First-principles data

| Compound | Space group | Case | Method | Electron effective mass [m_e] |
|---|---|---|---|---|
| Sr5N2Se2 | C2/m | pressurized to 6 GPa | HSE06 | 0.29 |
| Re2O5(SO4)2 | Pba2 | - | r2SCAN+rVV10 | 18.00 |
| LaNbO4 | P2/c | - | r2SCAN | 2.10 |
| C20H20CoN6O10 | P-1 | - | r2SCAN+rVV10 | 8.80 |
| MgCd3Cl8 | R-3m | - | r2SCAN+rVV10 | 0.41 |
| NaCN4H3O | Pmma | - | HSE06+D3 | 2.02 |
| KBaMnCl5 | C2/c | - | r2SCAN+U+rVV10 | 0.48 |
| FrBrCl | I4/mmm | - | r2SCAN+rVV10 | 1.90 |